Computed values

Task: estimate the r2SCAN+U result for the (10-11) Mn2Ba3O8 surface (space group R-3m) (terminated by half a plane of Ba over Ba and O).
Answer: outward relaxation of surface Ba atoms relative to the slab center -0.50 Å